First-principles data

According to r²SCAN, V<sub>2</sub>SiO<sub>4</sub> [Cmmm] has a net moment per formula unit of 0.00 μB.
At the GGA-PBEsol level, TiCo8 [I4/mmm] shows a magnetic moment per formula unit of 10.34 μB.
According to r²SCAN, Co5Si2B [I4/mcm] has a magnetic moment of 5.17 μB per formula unit.
According to LDA, Co<sub>2</sub>ThP<sub>2</sub> [P4/nmm] (remark: other calculations of this phase find no net moment) has a net moment of 0.55 μB/formula unit.
According to revTPSS, ZnCoPb<sub>2</sub>Se<sub>4</sub> [P4/mmm] (remark: doubtful; another spin order may be lower) has a magnetic moment per formula unit of 1.46 μB.
According to r²SCAN, Ga<sub>3</sub>La<sub>3</sub>Ge [Imm2] has a net moment of 1.08 μB per formula unit.
At the r²SCAN level, SnTi<sub>3</sub>H [Pm-3m] shows a net magnetic moment per formula unit of 0.00 μB.
At the r²SCAN level, CaNiGe [Pnma] shows a magnetic moment of 0.00 μB per formula unit.